When holes in monoclinic Ca2Nb2O7 (calcium niobium oxide) (P21, monoclinic) is calculated with HSE06 + spin-orbit coupling (remark: The holes are so heavy that they may hop rather than move in bands, which the calculation assumes), the Seebeck coefficient at 900 K (doping 1e+18 per cm³) is 829 μV/K, the Seebeck coefficient at 900 K (doping 1e+19 per cm³) is 630 μV/K, the Seebeck coefficient at 900 K (doping 1e+20 per cm³) is 432 μV/K and the Seebeck coefficient at 900 K (doping 1e+21 per cm³) is 236 μV/K.
We ran r2SCAN on tetragonal intermetallic ScMg2Ni (I4/mmm, tetragonal) and found that its formation energy is -0.19 eV per atom.
When monoclinic SrAl2O4 (biaxially strained by -0.5% in the (100) plane) is calculated with r2SCAN, the energy relative to the unstrained cell is 0.388 meV/atom and the mean in-plane stress, positive in tension is -0.675 GPa.
We ran r2SCAN on monoclinic intermetallic MgPt2 (C2/m, monoclinic) and found that its mean Bader basin volume (Mg) is 5.1 Å³ and its mean Bader basin volume (Pt) is 20.5 Å³.
We ran r²SCAN shifted to the HSE06 gap + spin-orbit coupling on rhombohedral LiY4BiS8 (lithium yttrium bismuth sulfide) (R3m, rhombohedral) and found that its refractive index at long wavelengths is 2.41, its electronic permittivity is 5.81, its refractive index at 589 nm is 2.59, its birefringence at long wavelengths is 0.028, its birefringence at 589 nm is 0.050 and its onset of direct absorption at 1 per μm is 2.74 eV.
When orthorhombic Pt4Au5P (platinum gold phosphide) (Cmcm, orthorhombic) is calculated with r2SCAN, the density is 18.19 g/cm³, the energy above competing phases is 16 meV/atom, the cohesive energy is 4.46 eV/atom and the states at Fermi level is 0.34 per eV per atom.
When Cu2SbF8 (C2/m) is calculated with r²SCAN+U, the plasma frequency is 1.34 eV, the rms Fermi velocity is 2.41 ×10⁵ m/s, the resistivity times mean free path is 66.2 ×10⁻¹⁶ Ω m², the lowest plasma frequency is 0.07 eV, the highest plasma frequency is 2.31 eV and the resistivity times mean free path along best axis is 22.2 ×10⁻¹⁶ Ω m².
When KLiSiAs2 (C2/m) is calculated with r2SCAN, the electron density of states mass is 0.28 m_e, the effective density of conduction states at 300 K is 3.8e+18 per cm³, the distance to the next conduction band is 0.77 eV, the hole mass is 0.65 m_e, the hole density of states mass is 1.7 m_e and the effective density of valence states at 300 K is 5.7e+19 per cm³.
When a C-on-Ge substitution (C_Ge) (site 3 of 7) in triclinic Ge7S3SeTe3 (P1, triclinic) (1 out of 14) is calculated with optB86b-vdW (remark: doubtful: it includes the strain energy of another functional's geometry), the substitution energy is 3.94 eV.
When Y2CoPt4Ge3 (P-4m2) is calculated with r2SCAN, the states at the Fermi level per eV per atom of its element (Y 4d) is 0.61, the states at the Fermi level per eV per atom of its element (Co 3d) is 0.56, the states at the Fermi level per eV per atom of its element (Pt 5d) is 0.44, the states at the Fermi level per eV per atom of its element (Ge 4s) is 0.030 and the states at the Fermi level per eV per atom of its element (Ge 4p) is 0.35.
When Ca2MoO5 (C2) (-1.5% biaxial strain in the (001) plane) is calculated with HSE06, the lattice constant a is 10.33 Å, the lattice constant b is 4.291 Å, the lattice constant c is 6.460 Å, the density is 3.574 g/cm³, the mean distance to the nearest neighbour is 1.945 Å and the shortest distance from Ca to its first shell of neighbours is 2.277 Å.
We ran LDA on a vanadium-on-Mo substitution in tetragonal intermetallic MoCu (P4/mmm, tetragonal) (1 out of 16) and found that its density of states within about 0.4 eV of the Fermi level is 0.689 states/eV per atom.
We ran r²SCAN+U+rVV10 on monoclinic Al2TiI6Br2 (C2/m, monoclinic) and found that its electron density of states mass is 15 m_e, its effective density of conduction states at 300 K is 1.5e+21 per cm³, its distance to the next conduction band of its spin is 0.36 eV, its hole density of states mass is 13 m_e, its effective density of valence states at 300 K is 1.2e+21 per cm³ and its distance to the next valence band of its spin is 0.09 eV.
We ran r²SCAN with HSE06 band edges on F on Se's site in Cu2InAlSe4 (I-42m) and found that its unpaired electrons (charge +1) is 0.00, its unpaired electrons (charge 0) is 1 and its unpaired electrons (charge -1) is 0.00.
When a random mixed crystal of Ca4Bi0.467Sb1.533O (I4/mmm, tetragonal) is calculated with HSE06, the gaps to the conduction edge at other points (near k = (0, 0, 0.48)) is 1.66 eV.
We ran r²SCAN with HSE06 band edges on an Al-on-Sn substitution (Al_Sn) in orthorhombic KSnO(PO4) (Pna21, orthorhombic) (at (0.25, 0.75, 0.8), Wyckoff 4a) and found that its transition level below conduction band (+1/0) is 4.54 eV, its transition level above valence band (0/-1) is 1.55 eV and its transition level below conduction band (0/-1) is 3.63 eV.
We ran r²SCAN+rVV10 on rhombohedral AcSI (R-3m, rhombohedral) (T = 300 K) and found that its median free path (heat carriers) is 31 nm, its median speed (heat carriers) is 1.4 km/s and its median lifetime (heat carriers) is 21 ps.
When cubic intermetallic YTiPtPd (F-43m, cubic) is calculated with PBEsol (remark: without LO-TO splitting), the highest zone-center phonon is 201 cm⁻¹.
We ran HSE06 + spin-orbit coupling on holes in monoclinic SrCa5Se6 (strontium calcium selenide) (C2/m, monoclinic) and found that its highest power factor over relaxation time (300 K) is 5.7 ×10¹⁰ W/(m K² s), its highest power factor over relaxation time (600 K) is 15 ×10¹⁰ W/(m K² s) and its highest power factor over relaxation time (900 K) is 28 ×10¹⁰ W/(m K² s).
We ran LC-ωPBE on glaserite-type Cs3NaMo2O8 and found that its bulk modulus is 23 GPa.
We ran r²SCAN+rVV10 on trigonal Nb3SI4Br3 (P3m1, trigonal) and found that its quadrupole coupling size (S) is 4.69 MHz, its highest NQR line (S) is 2.35 MHz, its field gradient Vzz (Br) is -13.1 ×10²¹ V/m², its field gradient's asymmetry (Br) is 0.49, its quadrupole coupling size (Br) is 97.5 MHz and its highest NQR line (Br) is 50.7 MHz.
When monoclinic K2SrThSe4 (potassium strontium thorium selenide) (P2/m, monoclinic) is calculated with HSE06, the computed least direct gap is 2.75 eV, the computed band gap with spin-orbit coupling is 2.67 eV and the computed least direct gap with spin-orbit coupling is 2.67 eV.
We ran r²SCAN+rVV10 with HSE06 band edges on NaCl(110) (Fm-3m)/YF3(010) (Pnma) and found that its valence offset (film less substrate) is 2.60 eV and its conduction offset (film less substrate) is -1.02 eV.
We ran r2SCAN on Zr5Ga (P-62m) and found that its reflectance (450 nm) is 56 %, its reflectance (550 nm) is 60 %, its reflectance (633 nm) is 64 % and its reflectance (650 nm) is 64 %.
When Ba3Fe2Ta6O21 (C2/c) is calculated with r²SCAN+U, the electron mass (at 6° from a) is 3.0 m_e, the electron mass (along b) is 3.6 m_e and the electron mass (at 6° from the normal to the ab plane) is 4.2 m_e.
We ran r2SCAN on a (101)-oriented surface of tetragonal BaRh2Ge2 (barium rhodium germanide) (I4/mmm, tetragonal) (Ge-terminated, with Rh beneath) and found that its tensile surface stress averaged over directions is 0.6 N/m.
When monoclinic intermetallic Mg16InAl12 (Cm, monoclinic) is calculated with r2SCAN, the volume is 19.8 Å³ per atom.
We ran r²SCAN+rVV10 on SrPtSb (P-6m2) and found that its compliances at 0 K (S11 + S12) is 5.09 1/TPa, its compliances at 0 K (S13) is -3.17 1/TPa and its compliances at 0 K (S33) is 19.5 1/TPa.
We ran r2SCAN on cubic Ca2FeH6 (calcium iron hydride) (Fm-3m, cubic) and found that its mean energy to give off all its H2 is 1.82 eV per molecule and its mass that it can give off as H2 is 4.26 %.
We ran r2SCAN on ZrIrZn (Cmcm) and found that its elastic constant (C11) is 278 GPa, its elastic constant (C12) is 136 GPa, its elastic constant (C13) is 137 GPa, its elastic constant (C22) is 222 GPa, its elastic constant (C23) is 120 GPa and its elastic constant (C33) is 273 GPa.
When rhombohedral intermetallic NbPt (R-3m, rhombohedral) is calculated with RPA@r²SCAN, the formation energy is -0.36 eV per atom.
When pseudowollastonite-type SrSiO3 is calculated with r2SCAN, the lowest optical phonon at the zone centre (negative if imaginary) is 89.43 cm⁻¹.